DFT results

Compound; Symmetry; System; Method; Result
BaCu5AuP2; P4/mmm, #123; -; DFT-r2SCAN; "mean Bader charge on barium atoms 1.36 e; mean Bader charge on copper atoms 0.23 e; mean Bader charge on gold atoms -0.62 e; mean Bader charge on phosphorus atoms -0.95 e"
SrSnTe3; Pnma, #62; 119Sn Mössbauer spectrum; r2SCAN+rVV10; "δIS (Sn, rel. to CaSnO3 or SnO2) 2.33 mm/s; Mössbauer quadrupole splitting of tin 0.05 mm/s; zz component of the Sn electric-field-gradient tensor in its principal axis system 0.51 ×10²¹ V/m²; ηQ(Sn) 0.98"